Simulation summary

crystal  space group  method  volume [Å³/atom]
Rb3BiNp2O9  P-3m1  r2SCAN+U  16.3
lanthanum ytterbium telluride La2Yb2Te5  Pnma  r2SCAN+rVV10  32.5